Computed values

- TiTa2W8 [C2/m]: r²SCAN unit cell volume (Z = 2) 356.0 Å³
- TeSeO4 [Pmc21]: rVV10 unit cell volume (12 atoms) 182.8 Å³
- MgHgSi2As4 [I-4]: r²SCAN unit cell volume 378.7 Å³, number of atoms in the cell 16
- Cs3NiO2(O2)2 [P-1]: r2SCAN+U unit cell volume 457.6 Å³, number of formula units Z 2
- eta′-Cu6Sn5: rev-vdW-DF2 unit cell volume (Z = 4) 794.6 Å³
- SrIn2ZrN4 [I-42m]: r²SCAN unit cell volume 268.6 Å³, number of atoms in the cell 16
- LiSeO3F [C2/m]: rVV10 unit cell volume (Z = 4) 331.1 Å³, volume per atom 13.80 Å³
- Y3PtLi2 [P-3m1]: PBEsol unit cell volume 132.0 Å³, number of atoms in the cell 6
- GdHfTa3C5 [R3m]: r²SCAN unit cell volume (hexagonal axes) 366.6 Å³, number of formula units Z 3
- WMo5 [Cmmm]: optPBE-vdW unit cell volume 191.8 Å³, number of formula units Z 2
- Ta5Re3 [P4/mmm]: HISS unit cell volume 132.1 Å³, number of atoms in the cell 8
- Na2Al2O(BO3)2 [P-31c]: r²SCAN unit cell volume (26 atoms) 306.8 Å³